Formula; Symmetry; System; Theory; Remark; Result
SiBPF10; Cm, no. 8; element: P; the Bethe-Salpeter equation for an X-ray absorption spectrum (on r2SCAN's bands); -; BSE absorption cross-section at the first P K-edge peak 1.286 Mb
RbTiC2O6; P63/mmc, no. 194; -; r2SCAN+rVV10; -; "maximum local magnetic moment 0.68 Bohr magnetons; magnetization 0.00 T; FM stabilisation energy against the most favourable competing order -4 meV per magnetic atom"
AuSiP; P63mc, no. 186; -; r2SCAN+rVV10; -; calculated VBM–CBM gap 1.0 eV
Ga2Fe6TiGe4; P6/mmm, no. 191; -; DFT (r2SCAN); -; net magnetization 0.0 μ_B/atom
VAg2KS4; Pma2, no. 28; -; r2SCAN+rVV10; -; E_hull (compound itself excluded from the hull) 35 meV/atom
Co3PdF12; C2/c; -; r2SCAN+U; -; "maximum local magnetic moment 3.11 Bohr magnetons; magnetization 0.00 T; FM stabilisation energy against the most favourable competing order -78 meV per magnetic atom"
Rb2O; I41/amd; -; r2SCAN+rVV10; -; calculated VBM–CBM gap 0.1 eV
ZnHgCdTe3; P3m1, no. 156; lattice fixed to that of MgHgZnTe3; DFT-PBEsol; -; "avg. NN distance r_NN 2.717 Å; average Cd-site bond length (4 nearest neighbors) 2.781 Å"
ordered Na0.75Rb0.25F; Imma, no. 74; ordering with Imma symmetry, 50% of pairs unlike; DFT-PBE; doubtful; hole eff. mass (directional harmonic avg.) 1.819 mₑ
SnSSe; C2/m; sheet, 2 layers; PET-MAD-S 1.6+D3(BJ) (machine-learned potential); -; energy of cleavage 0.3 J/m²
WMoS4; Pmmn; sheet, 2 layers; rev-vdW-DF2; -; energy of cleavage 0.4 J/m²
rock-salt TlBr; Fm-3m; -; r2SCAN+rVV10; -; net magnetization 0.0 μ_B/atom